Calculated properties

1. As1 Ba1 Cs1 in P4/nmm, no. 129: DFT-PBEsol (remark: without LO-TO splitting) top zone-centre optical mode 124 1/cm